Calculated properties

r2SCAN+rVV10 predicts that Sc2SbTe (R-3m) has a V_zz(Sc) of 0.14 ×10²¹ V/m², a (V_xx − V_yy)/V_zz at the Sc site of 0.00, an unsigned quadrupole coupling constant (QCC) of Sc of 0.732 MHz, a highest zero-field quadrupole resonance frequency of the Sc nuclei of 0.157 MHz, a V_zz(Sb) of 0.44 ×10²¹ V/m² and a (V_xx − V_yy)/V_zz at the Sb site of 0.00.